Computed values

| compound | symmetry | case | functional | cleaving energy [J m⁻²] |
|---|---|---|---|---|
| Bi₂OS₂ | #129 | 2D slab, 2 layers | r²SCAN+D3(BJ) | 0.62 |
| ordered BiBr₀.₅I₂.₅ | #8 | 2D slab, 1 layer | PET-OMAD-S+D3(BJ) (machine-learned potential) | 0.32 |
| HfSeS | #156 | 2D slab, 3 layers | PBE+D3(BJ) | 0.40 |
| PtSnS₂Se₂ | #6 | 2D slab, 1 layer | PET-OMat-S+D3(BJ) (machine-learned potential) | 0.47 |